Computed values

PET-OMat-S (machine-learned potential) gives RbYS$_{2}$ (R$\bar{3}$m) a unit cell volume (hexagonal axes) of 332.1 Å³ and a number of formula units Z of 3.
r2SCAN gives cubic Cs$_{2}$AgBiCl$_{6}$ a unit cell volume of 1266 Å³ and a number of atoms in the cell of 40.
optB88-vdW gives CsCl-type FeRh a unit cell volume of 27.01 Å³ and a number of atoms in the cell of 2.
r2SCAN gives PtPd$_{5}$Si$_{3}$ (Amm2) a unit cell volume (Z = 2) of 256.0 Å³.
EAM (force field) gives PtCuAl$_{4}$ (I422) a unit cell volume (12 atoms) of 194.3 Å³.
PBEsol predicts that Pd$_{2}$NiSiGe$_{2}$ (P$\bar{4}$m2) has a unit cell volume of 86.72 Å³ and a number of atoms in the cell of 6.
r2SCAN+rVV10 predicts that Rh$_{3}$InSnSe$_{2}$ (R$\bar{3}$m) has a unit cell volume (hexagonal axes) of 389.3 Å³, a number of formula units Z of 3 and a volume per atom of 18.54 Å³.
r2SCAN predicts that Mn$_{5}$CoGa$_{2}$ (Pmm2) has a unit cell volume of 110.2 Å³ and a number of formula units Z of 1.
r2SCAN gives Na₂Cr₂USe₆ (C2/m) a unit cell volume (22 atoms) of 533.3 Å³.
r2SCAN gives CaMgO$_{2}$ (P3$_{1}$21) a unit cell volume of 166.1 Å³, a number of formula units Z of 3 and a volume per atom of 13.84 Å³.
r2SCAN gives WNbC$_{2}$ (Pmm2) a unit cell volume of 43.90 Å³ and a number of formula units Z of 1.
r2SCAN predicts that ScHfZn3 (Cmcm) has a unit cell volume of 351.0 Å³ and a number of atoms in the cell of 20.
r2SCAN+U+rVV10 predicts that Cu$_{2}$HgBr$_{6}$ (C2/c) has a unit cell volume (Z = 4) of 1002 Å³.
SevenNet-0 (machine-learned potential) predicts that ScPd4Au (F-43m) has a unit cell volume of 411.2 Å³ and a number of atoms in the cell of 24.
N12 gives AuSbAs (P2$_{1}$3) a unit cell volume (Z = 4) of 266.6 Å³.
MACE-MPA-0 (machine-learned potential) gives BaCd$_{2}$ (Imma) a unit cell volume (12 atoms) of 396.8 Å³.